DFT results

Crystal	Space group	Functional	Result
Zr2N2ClBr	Pmm2, no. 25	MACE-MPA-0+D3(BJ) (machine-learned potential)	conventional cell volume 123.8 Å³; number of formula units Z 1
Mn5Ta	P-62m	r²SCAN+rVV10	cell volume V (Z = 1) 91.61 Å³
In2MgS4	R-3m, no. 166	r²SCAN+rVV10	volume of the unit cell (hexagonal axes, Z = 3) 446.0 Å³; volume per atom 21.24 Å³
Cd2Sc2AlMg3	Immm, no. 71	DFT (PBEsol)	conventional cell volume 326.2 Å³; number of atoms in the cell 16
Ir7Ni	Fm-3m, no. 225	optB86b-vdW	cell volume 449.7 Å³; number of formula units Z 4
CdMgO2	C2/c, no. 15	OFR2	conventional cell volume (16 atoms) 186.9 Å³
rock salt YN	Fm-3m, no. 225	HSE06 hybrid DFT	unit cell volume 116.4 Å³; number of formula units Z 4
AuCuBa4O4Cl2	C2/m, no. 12	r2SCAN meta-GGA	volume of the conventional unit cell (Z = 2) 612.1 Å³
NiMnS2	Fd-3m, no. 227	DFT-LDA	unit cell volume (64 atoms) 838.4 Å³
CsBiCl6	C2/c	DFT (PBE)	unit cell volume (32 atoms) 1132 Å³; volume per atom 35.39 Å³
NbTaC	P3m1, no. 156	SCAN	unit cell volume (3 atoms) 41.43 Å³
Sn2AlY2	Immm, no. 71	DFT (PBEsol)	cell volume V (10 atoms) 246.9 Å³